At the HSE06 level, selenium-site fluorine (FSe) in GaCuTeSe [Cc] shows a trap level Et − Ev (+/-) of 0.65 eV and a trap depth Ec − Et (+/-) of 0.71 eV.
At the r2SCAN level, NdNaP₂S₆ [P-1] shows a hole effective mass at 2° from [11−1] of 1.1 m₀, a hole effective mass at 15° from [101] of 2.9 m₀ and a hole effective mass at 15° from [1−10] of 10 m₀.